A S_O center in C12H12CdCl2N2O2 (space group P-1) (in equilibrium with the phases into which the crystal would decompose) was studied in r2SCAN+rVV10 with HSE06 band edges, where its formation energy at the VBM for charge state +1 equals 1.16 eV and its formation energy at the VBM for charge state 0 equals 0.93 eV.
Within r2SCAN meta-GGA, xenotime-type ScPO4 is found to have a ⟨ε_static⟩ of 10.7, a mean polar phonon frequency of 82 meV and a ⟨ħω_ph⟩ of 63 meV.